Calculated properties

Formula & Functional & Remark & Result \\
\hline
amorphous Ti68La32 oxide & r²SCAN+rVV10 & a learned potential made the glass & mean Born charge (La) 4.45 e; mean Born charge (O) -2.59 e; mean Born charge (Ti) 4.90 e \\
a-Si$_{0.7}$Ca$_{0.24}$B$_{0.06}$O$_{0.41}$N$_{0.88}$ & r²SCAN+rVV10 & a learned potential made the glass & mean Born charge (B) 2.08 e; mean Born charge (Ca) 2.41 e; mean Born charge (N) -2.33 e; mean Born charge (O) -1.99 e; mean Born charge (Si) 3.10 e \\
a-Si$_{0.55}$C$_{0.12}$N$_{0.28}$H$_{0.05}$ (2.424 g/cm3) & r²SCAN+rVV10 & a learned potential made the glass & mean Born charge (C) -2.56 e; mean Born charge (H) -0.54 e; mean Born charge (N) -2.98 e; mean Born charge (Si) 2.10 e \\
a-Si$_{0.68}$Al$_{0.26}$B$_{0.06}$O$_{1.38}$N$_{0.3}$ & r²SCAN+rVV10 & a learned potential made the glass & mean Born charge (Al) 2.72 e; mean Born charge (B) 2.10 e; mean Born charge (N) -2.01 e; mean Born charge (O) -1.73 e; mean Born charge (Si) 3.18 e \\
a-Si$_{0.65}$Al$_{0.3}$Y$_{0.05}$O$_{0.64}$N$_{0.79}$ & r²SCAN+rVV10 & a learned potential made the glass & mean Born charge (Al) 2.78 e; mean Born charge (N) -2.31 e; mean Born charge (O) -1.96 e; mean Born charge (Si) 3.17 e; mean Born charge (Y) 3.68 e \\
a-TiO$_2$-SiO$_2$-Nb$_2$O$_5$ (39.3 mol% SiO$_2$ and 19 mol% Nb$_2$O$_5$, balance TiO$_2$) & r²SCAN+rVV10 & a learned potential made the glass & mean Born charge (Nb) 5.79 e; mean Born charge (O) -2.23 e; mean Born charge (Si) 3.92 e; mean Born charge (Ti) 4.72 e \\
amorphous Al$_2$O$_3$-doped HfO$_2$ (8.1 mol% Al$_2$O$_3$) & r²SCAN+rVV10 & a learned potential made the glass & mean Born charge (Al) 3.02 e; mean Born charge (Hf) 4.93 e; mean Born charge (O) -2.40 e \\
amorphous Nb$_2$O$_5$/Bi$_2$O$_3$-doped HfO$_2$ (14.8 mol% Nb$_2$O$_5$ and 3.6 mol% Bi$_2$O$_3$) & r²SCAN+rVV10 & a learned potential made the glass & mean Born charge (Bi) 4.38 e; mean Born charge (Hf) 5.11 e; mean Born charge (Nb) 5.71 e; mean Born charge (O) -2.48 e \\
a-La$_{0.77}$Lu$_{0.23}$O$_{1.5}$ & r²SCAN+rVV10 & a learned potential made the glass & mean Born charge (La) 4.05 e; mean Born charge (Lu) 3.51 e; mean Born charge (O) -2.61 e \\
amorphous C61H24B15 at 2.814 g/cm³ & r²SCAN+rVV10 & a learned potential made the glass; the glass is under strong stress & mean Born charge (B) 1.01 e; mean Born charge (C) -0.26 e; mean Born charge (H) 0.00 e \\
a-Hf$_{0.77}$Al$_{0.15}$Zr$_{0.08}$O$_{0.92}$N$_{0.67}$ & r²SCAN+rVV10 & a learned potential made the glass & mean Born charge (Al) 2.96 e; mean Born charge (Hf) 4.82 e; mean Born charge (N) -3.22 e; mean Born charge (O) -2.62 e; mean Born charge (Zr) 5.12 e \\
a-SnO$_2$-Ga$_2$O$_3$-ZnO (23 mol% ZnO and 21.2 mol% Ga$_2$O$_3$, balance SnO$_2$) & r²SCAN+rVV10 & a learned potential made the glass & mean Born charge (Ga) 3.05 e; mean Born charge (O) -2.05 e; mean Born charge (Sn) 4.04 e; mean Born charge (Zn) 2.21 e \\